Simulation summary

Crystal & Space group & Functional & Result \\
\hline
BaRhAuP & #129 & r2SCAN & field gradient Vzz (P) -2.71 ×10²¹ V/m²; field gradient's asymmetry (P) 0.00 \\
FrAmS₂ & #166 & r2SCAN+rVV10 & field gradient Vzz (Fr) -40.8 ×10²¹ V/m²; field gradient's asymmetry (Fr) 0.00; field gradient Vzz (S) 1.05 ×10²¹ V/m²; field gradient's asymmetry (S) 0.00; quadrupole coupling size (S) 1.76 MHz; highest NQR line (S) 0.882 MHz \\
CeRuSiH & #129 & r2SCAN & field gradient Vzz (H) -0.08 ×10²¹ V/m²; field gradient's asymmetry (H) 0.00; quadrupole coupling size (H) 0.0054 MHz; highest NQR line (H) 0.004 MHz \\
Na₃NbF₈ & #15 & r2SCAN & field gradient Vzz (Nb) 7.85 ×10²¹ V/m²; field gradient's asymmetry (Nb) 0.54; quadrupole coupling size (Nb) 60.8 MHz; highest NQR line (Nb) 9.89 MHz \\
C2H2N6 & P21/c & r2SCAN+rVV10 & field gradient Vzz (C) -1.52 ×10²¹ V/m²; field gradient's asymmetry (C) 0.41; field gradient Vzz (H) 2.82 ×10²¹ V/m²; field gradient's asymmetry (H) 0.12; quadrupole coupling size (H) 0.195 MHz; highest NQR line (H) 0.152 MHz \\
SrAg₂Zn₃ & #191 & r2SCAN & field gradient Vzz (Zn) 4.01 ×10²¹ V/m²; field gradient's asymmetry (Zn) 0.68; quadrupole coupling size (Zn) 11.8 MHz; highest NQR line (Zn) 3.30 MHz \\
Y₄NiCu₃ & #6 & r2SCAN & field gradient Vzz (Ni) -4.59 ×10²¹ V/m²; field gradient's asymmetry (Ni) 0.03; quadrupole coupling size (Ni) 18.0 MHz; highest NQR line (Ni) 8.98 MHz \\
Rb₄SnO₃ & #9 & r2SCAN+rVV10 & field gradient Vzz (Sn) -14.5 ×10²¹ V/m²; field gradient's asymmetry (Sn) 0.25 \\
Y₃AlN₂ & #194 & r2SCAN & field gradient Vzz (Al) -6.40 ×10²¹ V/m²; field gradient's asymmetry (Al) 0.00; quadrupole coupling size (Al) 22.7 MHz; highest NQR line (Al) 6.80 MHz; field gradient Vzz (N) 0.32 ×10²¹ V/m²; field gradient's asymmetry (N) 0.00 \\
Li2ScSbO & P4/mmm & r2SCAN & field gradient Vzz (O) -0.82 ×10²¹ V/m²; field gradient's asymmetry (O) 0.00; quadrupole coupling size (O) 0.508 MHz; highest NQR line (O) 0.152 MHz \\
FrNaCl₂ & #129 & r2SCAN+rVV10 & field gradient Vzz (Fr) 3.24 ×10²¹ V/m²; field gradient's asymmetry (Fr) 0.00; field gradient Vzz (Na) 0.142 ×10²¹ V/m²; field gradient's asymmetry (Na) 0.00; quadrupole coupling size (Na) 0.356 MHz; highest NQR line (Na) 0.178 MHz \\
Zr₃GeN₂ & #194 & r2SCAN & field gradient Vzz (Ge) -20.2 ×10²¹ V/m²; field gradient's asymmetry (Ge) 0.00; quadrupole coupling size (Ge) 96.0 MHz; highest NQR line (Ge) 16.0 MHz; field gradient Vzz (N) -0.23 ×10²¹ V/m²; field gradient's asymmetry (N) 0.00 \\
BaGeTe₃ & #12 & r2SCAN+rVV10 & field gradient Vzz (Ba) 7.30 ×10²¹ V/m²; field gradient's asymmetry (Ba) 0.04; quadrupole coupling size (Ba) 41.6 MHz; highest NQR line (Ba) 20.8 MHz; field gradient Vzz (Ge) -4.08 ×10²¹ V/m²; field gradient's asymmetry (Ge) 0.93 \\
Mo2Ni5Ir2 & P-1 & r2SCAN & field gradient Vzz (Mo) 3.23 ×10²¹ V/m²; field gradient's asymmetry (Mo) 0.98; quadrupole coupling size (Mo) 1.72 MHz; highest NQR line (Mo) 0.456 MHz \\
LiIBr5 & P-1 & r2SCAN+rVV10 & field gradient Vzz (I) -145 ×10²¹ V/m²; field gradient's asymmetry (I) 0.17; quadrupole coupling size (I) 2420 MHz; highest NQR line (I) 722 MHz \\
Zr₂Ni₂Rh & #127 & r2SCAN & field gradient Vzz (Zr) -0.26 ×10²¹ V/m²; field gradient's asymmetry (Zr) 0.17; quadrupole coupling size (Zr) 1.12 MHz; highest NQR line (Zr) 0.334 MHz; field gradient Vzz (Ni) 8.05 ×10²¹ V/m²; field gradient's asymmetry (Ni) 0.36 \\